* LaCuW2O8 (No. 2): r2SCAN with spin–orbit coupling (remark: The undoped crystal's own electrons and holes change the coefficient by 10 μV/K or more up to 10¹⁸ per cm³ at 900 K, and the second set's often at heavier doping and lower temperature too. Those values hang on the gap, and on giving electrons and holes the same relaxation time. r2SCAN usually makes a gap too narrow. HSE06 gives these bands a gap of 2.64 eV) undoped conductivity over relaxation time (900 K) 0.00097 ×10¹⁸ per Ω m s
* Th7Os3 (No. 186), Va_Th⁰, Th-rich chemical potential, lattice site 6c, frac. coords. [0.46, 0.54, 0.52]: DFT (r2SCAN) unrelaxed formation energy 2.90 eV, change of net moment 0.0 μB
* CsVI3 (No. 194), at a temperature of 300 K: r2SCAN+U+rVV10 median speed (heat carriers along the best direction) 1.2 km/s, median lifetime (heat carriers along the best direction) 3.0 ps
* Nb2ZnIn (No. 139): DFT (r2SCAN) density 8.60 g/cm³
* Ca2MgSe3 (No. 71): v2-sregTM (remark: doubtful) mean electron effective mass 0.41 electron masses
* NiPtAu2 (No. 99): r2SCAN with spin–orbit coupling orbital moments (spins along c, Ni) 0.038 μB
* Ba3SrZn2W2O12 (No. 160): DFT (r2SCAN) strongest Raman line 828 cm-1, strongest Raman line percent of area 49, strongest Raman line efficiency 250 ×10⁻⁹ per cm per sr, total Raman efficiency 500 ×10⁻⁹ per cm per sr, mean electronic permittivity 4.52
* LaPtAl2 (Cmcm): DFT (r2SCAN) plasma frequency 3.76 eV, rms Fermi velocity 5.36 ×10⁵ m/s, resistivity times mean free path 19.9 ×10⁻¹⁶ Ω m², lowest plasma frequency 3.22 eV, highest plasma frequency 4.51 eV, resistivity times mean free path along best axis 14.2 ×10⁻¹⁶ Ω m²
* Ir2Al5 (No. 194): DFT (r2SCAN) absorption of a small sphere in water (400 to 700 nm) 12 μm²/μm³, absorption of a small sphere in water (700 to 1350 nm) 5.3 μm²/μm³
* Na2CuAlF7 (No. 74): DFT (r2SCAN) electron mass (along a) 8.3 m_e, electron mass (along b) 8.3 m_e, electron mass (along c) 18 m_e
* W2ZnS4 (No. 227): DFT (PBEsol) lowest optical phonon at the zone centre (negative if imaginary) -301.2 cm⁻¹
* Cs2BeO2 (No. 14): r2SCAN+rVV10 theoretical Kane energy of the transition across the least direct gap 0.00 eV
* BaAg5 (10-11) surface (No. 191), top layer half a plane of Ag, then Ag and BaAg2: DFT (r2SCAN) tensile surface stress averaged over directions 0.7 N/m
* film of D019 Ti3Al(10-10) on NaCl-type NdTe(100): r2SCAN+rVV10 work of separation 2.29 J/m², shortest distance across 2.75 Å, contact potential 0.61 eV
* BiMn2O2(PO4) (No. 62): hybrid DFT (HSE06) theoretical band gap 3.34 eV
* Y9Mg4Ir (No. 194): DFT (r2SCAN) mean Bader charge (Mg) -0.85 e, mean Bader charge (Ir) -3.29 e
* YScCu2Ga2 (No. 164): hybrid DFT (HSE06) (remark: doubtful: it includes the strain energy of another functional's geometry) formation energy -0.58 eV per atom
* TiMnPt6 (No. 123): DFT (r2SCAN) shear modulus 103 GPa, Young's modulus 270 GPa, Poisson ratio 0.31, density 17.6 g/cm³, hydrostatic bulk modulus 241 GPa, universal anisotropy index 0.28
* NiV2O5 (No. 2): r2SCAN+U lead of parallel spins over the best other order -6 meV per magnetic atom
* Sn2BiSbS5 (No. 160): SOGGA theoretical band gap 0.00 eV
* Ba2SrIn2As4 (No. 12): r2SCAN+rVV10 hole mass (at 3° from c) 0.30 m_e, hole mass (at 3° from the normal to the bc plane) 1.1 m_e, hole mass (along b) 2.0 m_e
* Zr4IrN2 (No. 63): DFT (r2SCAN) width of hyperbolic range 0.00 eV, mean interband ε2 from 800 to 2500 nm 39
* Ta2NbWRu2 (No. 65): DFT (PBEsol) (remark: without LO-TO splitting) highest zone-center phonon frequency 241 cm⁻¹
* RuRh3Pt4 (P4/mmm): PET-OMAD-S (machine-learned potential) lowest optical phonon at the zone centre (negative if imaginary) 89.02 cm⁻¹